| formula | space group | functional | result |
|---|---|---|---|
| CoNi3Si4 | P21/m | r2SCAN meta-GGA | unit-cell volume (16 atoms) 188.8 Å³; volume per atom 11.80 Å³ |
| AsCu3Se4 | P-43m | r2SCAN meta-GGA | volume of the conventional unit cell (Z = 1) 171.6 Å³ |
| BeN2Ti | P3m1 | r2SCAN meta-GGA | unit-cell volume (4 atoms) 35.36 Å³; volume per atom 8.840 Å³ |
| Eu2F2S3Zn2 | I-4m2 | GGA-PBE | cell volume 346.5 Å³; number of formula units Z 2 |
| BiHKTl | P3m1 | HSE06 hybrid DFT | unit cell volume 122.5 Å³; number of formula units Z 1 |
| B3BaNaO9Tl2 | R3 | r2SCAN meta-GGA | volume of the unit cell (hexagonal axes, 48 atoms) 596.6 Å³ |
| Co3Ni3Ru2 | P4mm | SevenNet-0 (machine-learned potential) | unit cell volume 92.34 Å³; number of atoms in the cell 8 |
| Ac2S7Si2 | P-1 | HSE06 hybrid DFT | unit cell volume 1064 Å³; number of formula units Z 4 |
| CaS4Sr | P4/nbm | r2SCAN meta-GGA | cell volume 269.9 Å³; number of formula units Z 2 |
| AlAuTi | F-43m | GGA-PBEsol | cell volume V 219.9 Å³; number of atoms in the cell 12; volume per atom 18.33 Å³ |
| O7Sc2Ti2 | Fd-3m | GGA-PBEsol | unit cell volume 932.5 Å³; number of atoms in the cell 88; volume per atom 10.60 Å³ |
| La2O8TaV | I-4m2 | GGA-PBEsol | unit cell volume 374.8 Å³; number of formula units Z 2; volume per atom 15.62 Å³ |